First-principles data

the learned potential PET-MAD, at its own relaxed structure and not DFT's gives CaReH8 (space group Cm) a volume in a learned potential, at its own relaxed structure of 8.13 Å³ per atom, a formation energy in a learned potential, at its own relaxed structures of -0.226 eV per atom and an energy above rivals in a learned potential, at its own relaxed structures of 54 meV per atom.

the learned potential PET-MAD, at its own relaxed structure and not DFT's predicts that BeAlB4 (space group Cmmm) has a volume in a learned potential, at its own relaxed structure of 7.86 Å³ per atom, a formation energy in a learned potential, at its own relaxed structures of 0.107 eV per atom and an energy above rivals in a learned potential, at its own relaxed structures of 195 meV per atom.

the learned potential PET-MAD, at its own relaxed structure and not DFT's predicts that lithium lutetium iridium telluride (LiLu2IrTe2) (space group P-3m1) has a volume in a learned potential, at its own relaxed structure of 24.85 Å³ per atom, a formation energy in a learned potential, at its own relaxed structures of -1.052 eV per atom and an energy above rivals in a learned potential, at its own relaxed structures of 254 meV per atom.

the learned potential PET-OMATPES, at its own relaxed structure and not DFT's gives CsFeSi2O6 (space group P1) a volume in a learned potential, at its own relaxed structure of 17.31 Å³ per atom, a formation energy in a learned potential, at its own relaxed structures of -2.528 eV per atom and an energy above rivals in a learned potential, at its own relaxed structures of 40 meV per atom.

the learned potential PET-OMATPES, at its own relaxed structure and not DFT's predicts that potassium nickel indium sulfide (KNi3InS2) (space group R-3m) has a volume in a learned potential, at its own relaxed structure of 20.65 Å³ per atom, a formation energy in a learned potential, at its own relaxed structures of -0.584 eV per atom and an energy above rivals in a learned potential, at its own relaxed structures of 89 meV per atom.

the learned potential PET-MAD, at its own relaxed structure and not DFT's gives Sr2CuSn3 (space group Pmmn) a volume in a learned potential, at its own relaxed structure of 28.56 Å³ per atom, a formation energy in a learned potential, at its own relaxed structures of -0.573 eV per atom and an energy above rivals in a learned potential, at its own relaxed structures of 11 meV per atom.

the learned potential PET-OMATPES, at its own relaxed structure and not DFT's gives actinium thorium iron antimonide (AcTh2FeSb6) (space group C2) a volume in a learned potential, at its own relaxed structure of 29.18 Å³ per atom, a formation energy in a learned potential, at its own relaxed structures of -0.783 eV per atom and an energy above rivals in a learned potential, at its own relaxed structures of 79 meV per atom.

the learned potential PET-OMATPES, at its own relaxed structure and not DFT's predicts that GdTl8Ge (space group P4/nmm) has a volume in a learned potential, at its own relaxed structure of 29.68 Å³ per atom, a formation energy in a learned potential, at its own relaxed structures of -0.124 eV per atom and an energy above rivals in a learned potential, at its own relaxed structures of 63 meV per atom.